Calculated properties

Within r²SCAN, Zr6SnSi2 (P-62m, hexagonal) is found to have an atomic volume of 20.9 Å³/atom. Within HSE03, Ni4AgAl5 (P4/mmm) is found to have an atomic volume of 12.7 Å³/atom. Within r²SCAN, Y3Ag2Sn4 (C2/m) is found to have an atomic volume of 24.9 Å³/atom. orthorhombic tricopper germanide (-0.75% biaxial strain in the (001) plane) was studied in r²SCAN, where its atomic volume equals 12.3 Å³/atom.